Computed values

compound  symmetry  system  method  remark  highest zone-center phonon frequency [cm⁻¹]
PbBiO(AsO4)  C2/m  -  r²SCAN  has imaginary modes; without LO-TO splitting  832
AgIn3Sb3  I4mm  -  PET-OMat-S (machine-learned potential)  doubtful: it relaxed to a cell whose proportions differ from the given one's by over 8%; without LO-TO splitting  98
Cu2InAlSeS3  P1  -  r²SCAN  without LO-TO splitting  422
Cu4Hg2SiGeS8  Pm  uniaxially strained by -1% along [100]  PBEsol  without LO-TO splitting  496